{"compound": "chalcopyrite zinc tin diphosphide", "space_group": "#122", "method": "rev-vdW-DF2", "unit-cell volume [Å³]": 374.9, "number of formula units Z": 4}
{"compound": "CaTiF6", "space_group": "R-3", "method": "DFT-r2SCAN", "volume of the conventional unit cell (hexagonal axes, Z = 3) [Å³]": 396.7, "volume per atom [Å³]": 16.53}
{"compound": "PbSnSe₂", "space_group": "#123", "method": "PET-OMAD-S (machine-learned potential)", "cell volume (Z = 1) [Å³]": 109.7}
{"compound": "Cd₃Pb₃S₂Te₄", "space_group": "#99", "method": "PET-OMat-S (machine-learned potential)", "unit cell volume (12 atoms) [Å³]": 363.6, "volume per atom [Å³]": 30.30}
{"compound": "Ni₂PtCoSi₅", "space_group": "#44", "method": "PET-OMat-S (machine-learned potential)", "cell volume [Å³]": 245.1, "number of atoms in the cell": 18, "volume per atom [Å³]": 13.62}
{"compound": "Al₄Se₃S", "space_group": "#156", "method": "r2SCAN+D4", "unit cell volume [Å³]": 193.9, "number of formula units Z": 1}
{"compound": "L12 MnPd₃", "space_group": "#221", "method": "DFT-PBE", "cell volume (Z = 1) [Å³]": 60.30}
{"compound": "Cu2ZnSiTeSe3", "space_group": "P1", "method": "r2SCANh", "volume of the unit cell [Å³]": 179.4, "number of atoms in the cell": 8}
{"compound": "VFeTl₂S₄", "space_group": "#93", "method": "DFT-r2SCAN", "unit cell volume (Z = 2) [Å³]": 391.8, "volume per atom [Å³]": 24.49}
{"compound": "ZrTaSi", "space_group": "I4/mmm", "method": "r2SCAN+SOC", "volume of the conventional unit cell [Å³]": 217.7, "number of formula units Z": 4}
{"compound": "CrIn₂TeO₈", "space_group": "#65", "method": "DFT-r2SCAN", "unit cell volume (Z = 2) [Å³]": 282.3}
{"compound": "caesium hexafluorotitanate", "space_group": "#164", "method": "r2SCAN+rVV10", "unit cell volume [Å³]": 159.8, "number of atoms in the cell": 9, "volume per atom [Å³]": 17.75}
{"compound": "ZrPd5Ga", "space_group": "P4/mmm", "method": "SCAN+rVV10", "unit cell volume [Å³]": 110.8, "number of atoms in the cell": 7}
{"compound": "NbHfLaNaO₆", "space_group": "#216", "method": "DFT-r2SCAN", "cell volume V [Å³]": 527.1, "number of formula units Z": 4, "volume per atom [Å³]": 13.18}
{"compound": "LiF", "space_group": "Fm-3m", "method": "RPBE+D3", "cell volume (Z = 4) [Å³]": 67.41}
{"compound": "Co₂Pd₃RuSi₃", "space_group": "#38", "method": "PET-OMat-S (machine-learned potential)", "unit cell volume [Å³]": 237.8, "number of atoms in the cell": 18}
{"compound": "Ti5TaAu2", "space_group": "P-4m2", "method": "r2SCAN+D3(BJ)-ATM", "cell volume V [Å³]": 131.6, "number of atoms in the cell": 8}
{"compound": "zinc-blende indium(III) nitride", "method": "GFN1-xTB (tight binding)", "volume of the unit cell [Å³]": 139.3, "number of atoms in the cell": 8}
{"compound": "VCu", "space_group": "Pm-3m", "method": "HSE12", "cell volume V [Å³]": 25.34, "number of atoms in the cell": 2}
{"compound": "NbTa₂Hf₂C₅", "space_group": "#139", "method": "DFT-r2SCAN", "unit cell volume [Å³]": 232.5, "number of formula units Z": 2, "volume per atom [Å³]": 11.63}
{"compound": "AlMg₃", "space_group": "#69", "method": "rMS-RPBEl", "unit cell volume (16 atoms) [Å³]": 344.3}
{"compound": "Au₄Cs₂AsP", "space_group": "#38", "method": "MACE-MPA-0+D3(BJ) (machine-learned potential)", "unit-cell volume [Å³]": 518.4, "number of formula units Z": 2}
{"compound": "Hf₂ScTe₄", "space_group": "#12", "method": "r2SCAN+rVV10", "unit cell volume [Å³]": 376.5, "number of atoms in the cell": 14}
{"compound": "Rh₄Nb", "space_group": "#166", "method": "DFT-PBE", "unit cell volume (hexagonal axes, 15 atoms) [Å³]": 222.3}